formula, space group, functional, Bethe-Salpeter binding energy Eb of the first singlet exciton [eV], "oscillator strength f of the lowest-energy bright exciton, maximized over light polarization [per nm³]", total oscillator strength of the first bright excitonic transition [per nm³], offset above S1 of the lowest singlet exciton that is not optically dark [meV], energy offset ΔE of the lowest optically bright exciton from the lowest singlet state [meV]
NbTl₃Se₄, "I4̄3m, cubic", the Bethe-Salpeter equation (on r²SCAN's bands), 0.135, 0.5, 0.47, 0.000, 0.000